monoclinic CuWO4 (copper(II) tungstate) [P2_1/c, monoclinic]; r2SCAN+U; density: 5.80 g/cm³; energy above competing phases: 71 meV/atom [experiment: CuWO4 (P-1): density 7.5 g/cm³ (298 K)]
rhombohedral CCe8Cl4N3 [R-3m, rhombohedral]; DFT (r2SCAN); volume: 20.9 Å³ per atom
monoclinic Br3HPu2 [C2/m, monoclinic]; r2SCAN+U; plasma frequency: 0.26 eV; rms Fermi velocity: 0.30 ×10⁵ m/s; resistivity times mean free path: 247 ×10⁻¹⁶ Ω m²; lowest plasma frequency: 0.14 eV; highest plasma frequency: 0.38 eV; resistivity times mean free path along best axis: 124 ×10⁻¹⁶ Ω m²
hercynite (iron(II) aluminate); HSE06+D3 (remark: D3 may have made this false); computed band gap: 3.54 eV
amorphous La0.58Sr0.42O1.29; r2SCAN+rVV10 (remark: a learned potential made the glass; this method failed its lab check; its conductivities tend to be low); Allen-Feldman thermal conductivity (600 K): 0.752 W/(m K)
Zr2MnRh [P4/mmm]; DFT (r2SCAN); quadrupole coupling size (Mn): 1.69 MHz; highest NQR line (Mn): 0.506 MHz; field gradient Vzz (Rh): 3.48 ×10²¹ V/m²; field gradient's asymmetry (Rh): 0.00
rhombohedral GeSi [R-3m, rhombohedral], -0.75% biaxial strain in the (0001) plane; GFN1-xTB (tight binding) (remark: doubtful: the gap is so narrow that the bands may be crossed or inverted); computed smallest direct gap: 0.127 eV
trigonal As2SrZn2 [P-3m1, trigonal]; DFT (r2SCAN); volume: 22.4 Å³ per atom
BaDy2Se4 [Pnma]; r2SCAN+rVV10 (remark: 4f levels left out); energy above hull: 0.0 meV/atom; density: 6.47 g/cm³
orthorhombic PdRb2Se2 [Immm, orthorhombic]; r2SCAN+rVV10; field gradient Vzz (Rb): 4.37 ×10²¹ V/m²; field gradient's asymmetry (Rb): 0.45; quadrupole coupling size (Rb): 14.1 MHz; highest NQR line (Rb): 7.29 MHz; field gradient Vzz (Se): -21.4 ×10²¹ V/m²; field gradient's asymmetry (Se): 0.19
tetragonal Ag2AuCu [P4/mmm, tetragonal]; DFT-PBEsol; density of states within about 0.2 eV of the Fermi level: 0.263 states/eV per atom; mean Fermi velocity: 10.15 10⁵ m/s; shear modulus (Hill average): 37.44 GPa; Young's modulus (Hill average): 103.3 GPa; elastic constant C11: 207.1 GPa; elastic constant C12: 98.38 GPa
trigonal Cs2SnF6 (cesium hexafluorostannate) [P-3m1, trigonal]; DFT (r2SCAN); bulk over shear modulus: 2.05; longitudinal sound speed: 2.94 km/s; transverse sound speed: 1.60 km/s; mean sound speed: 1.78 km/s; Debye temperature: 198 K; minimum lattice thermal conductivity: 0.48 W/(m K)